Simulation summary

PBEsol predicts that sodium disulfide (space group P-1) has a static dielectric constant of 7.0.
r2SCAN+rVV10 gives Ca2CeN2 (space group R-3m) an imaginary part of the interband dielectric function at 0.5 eV of 12, an imaginary part of the interband dielectric function at 0.75 eV of 4.7, an imaginary part of the interband dielectric function at 1 eV of 3.2, an imaginary part of the interband dielectric function at 1.25 eV of 3.0, an imaginary part of the interband dielectric function at 1.5 eV of 2.1 and an imaginary part of the interband dielectric function at 2 eV of 3.0.
HLE17 predicts that a (101) film of CdO (about 10 Å thick, with Zn for the outermost Cd) has an electron affinity of 5.26 eV.
r2SCAN+U predicts that the (100) surface of Ba2FeTaO6 (space group Fm-3m) (ending in FeTaO4 over Ba2O2, from the bulk band edges) has a surface electron affinity of 4.24 eV.
r2SCAN predicts that Sr<sub>2</sub>IrZn<sub>3</sub>Sn<sub>4</sub> (space group P-4m2) has a plasma frequency ω<sub>p</sub> of 4.87 eV, a root-mean-square Fermi velocity of 7.40 ×10⁵ m/s, a λ × ρ<sub>0</sub> of 16.6 ×10⁻¹⁶ Ω m², a minimum plasma frequency of 3.16 eV, a maximum plasma energy ħω_p of 5.53 eV and a product of resistivity and electron mean free path along the most favourable axis of 13.3 ×10⁻¹⁶ Ω m².
r2SCAN gives BaAu2Si2 (space group Fddd) a DOS at the Fermi level of 0.29 per eV per atom.
PBE0 gives Mg on Si's site next to interstitial H in alpha-quartz SiO2 (space group P3221) (remark: the host may rearrange around Mg_Si–H_i(+2); the host may rearrange around Mg_Si–H_i(+1)) a (+/2+) defect level above the top of the valence band of 0.79 eV.
r2SCAN gives Sc2Mg3Al2 (space group Cmmm) a hyperbolic bandwidth of 0.00 eV and an average interband ε₂ between 800 and 2500 nm of 56.